SnPb2CGe2 (space group I-4m2) by HSE -> unit cell volume (Z = 2) 312.2 Å³
PtRh2Sc3 (space group P4/mmm) by SevenNet-0 (machine-learned potential) -> unit cell volume 104.1 Å³, number of formula units Z 1